Computed values

compound; symmetry; theory; remark; result
NbWMo; Fmm2; DFT (PBEsol); -; unit cell volume (12 atoms) 192.9 Å³
La13Mn2Ag4; Immm; r2SCAN meta-GGA; -; "volume of the unit cell 1236 Å³; number of formula units Z 2"
Sr; Fm-3m; optB88-vdW; -; "unit cell volume 208.0 Å³; number of atoms in the cell 4; volume per atom 52.00 Å³"
monoclinic Sc4Y2Si6O21; #14; r2SCAN meta-GGA; -; "cell volume V (66 atoms) 782.1 Å³; volume per atom 11.85 Å³"
monoclinic BiSb3S4F4; #6; rVV10; -; "cell volume 232.1 Å³; number of atoms in the cell 12"
trigonal ZnMgO2; #156; r2SCAN meta-GGA; -; "unit-cell volume 42.72 Å³; number of atoms in the cell 4"
monoclinic NiSO4·H2O; #15; rVV10; -; unit cell volume (36 atoms) 347.8 Å³
hexagonal AlSr6Sb2; #189; r2SCAN+rVV10; -; "conventional cell volume (Z = 1) 336.3 Å³; volume per atom 37.37 Å³"
NiPtCo6; P4/nmm; SevenNet-0 (machine-learned potential); -; unit-cell volume (Z = 2) 183.4 Å³
cubic NiSeS; #198; r2SCAN meta-GGA; -; "unit cell volume 201.7 Å³; number of atoms in the cell 12; volume per atom 16.81 Å³"
cubic MgUSr2O6; #225; DFT (PBEsol); -; "conventional cell volume 550.4 Å³; number of formula units Z 4; volume per atom 13.76 Å³"
NeHfCl3; P63/mmc; r2SCAN meta-GGA; -; "unit cell volume 276.6 Å³; number of atoms in the cell 10; volume per atom 27.66 Å³"
trigonal C3HBN; #164; r2SCAN+rVV10; -; unit cell volume (Z = 2) 94.92 Å³
Pt5Ge2; C2/c; DFT (PBEsol); -; "unit-cell volume 443.8 Å³; number of formula units Z 4"
tetragonal NiGe; #129; r2SCAN meta-GGA; -; unit cell volume (4 atoms) 51.88 Å³
Nb7Mn6B8; P6/m; DFT (PBE); -; "volume of the conventional unit cell 231.0 Å³; number of formula units Z 1"
HfMoSi2C4; P3m1; r2SCAN meta-GGA; -; "volume of the unit cell 98.69 Å³; number of atoms in the cell 8"
SrSn(PO4)2; C2/c; HSE06 hybrid DFT; -; unit cell volume (Z = 4) 648.5 Å³
alpha-quartz GeO2; -; MACE-MPA-0 (machine-learned potential); -; unit cell volume (Z = 3) 129.3 Å³
triclinic C30H22N2O2S4; #2; r2SCAN+rVV10; -; "unit cell volume 610.2 Å³; number of atoms in the cell 60"
rhombohedral MnNiF6; #148; PBE+U; -; "volume of the unit cell (hexagonal axes) 301.2 Å³; number of formula units Z 3; volume per atom 12.55 Å³"
tetragonal Zn3As2; #137; r2SCAN meta-GGA; -; "unit-cell volume 811.6 Å³; number of formula units Z 8"
cubic NiO; -; HSEsol; -; "volume of the conventional unit cell 70.32 Å³; number of formula units Z 4; volume per atom 8.790 Å³"
tetragonal ZnCdSe2; #115; PET-OMat-S (machine-learned potential); -; "volume of the unit cell 106.5 Å³; number of formula units Z 1; volume per atom 26.62 Å³"
B2 CuTi; Pm-3m; RPBE; -; unit cell volume (Z = 1) 30.19 Å³
tetragonal NaK3Te2; #115; DFT (PBE); -; "unit cell volume 257.1 Å³; number of formula units Z 1"
tetragonal Sn2Au2Np; #139; DFT-LDA; not the ground state; "volume of the unit cell 222.8 Å³; number of atoms in the cell 10"
orthorhombic Ga4P3As; #38; AM05; -; "unit cell volume (16 atoms) 338.6 Å³; volume per atom 21.16 Å³"
tetragonal GaCdAgTe3; #122; r2SCAN+rVV10; -; volume of the conventional unit cell (48 atoms) 1519 Å³
tetragonal Cu2LiNaSe2; #99; DFT-LDA; -; "volume of the conventional unit cell 98.97 Å³; number of formula units Z 1; volume per atom 16.49 Å³"
rhombohedral Co3PdGeSi3; #146; r2SCAN meta-GGA; -; "unit cell volume (hexagonal axes, Z = 3) 282.2 Å³; volume per atom 11.76 Å³"
Cs5GdTe4; P-4m2; DFT (PBE); -; "cell volume V 1234 Å³; number of formula units Z 2; volume per atom 61.71 Å³"